Calculated properties

When a native mercury interstitial (Hg_i) in HgBeS2 (space group Pna2_1) (optimal growth conditions for forming the defect) is calculated with r²SCAN with HSE06 band edges, the defect formation energy ΔHD,q (q = +2, EF = EV) is -0.41 eV.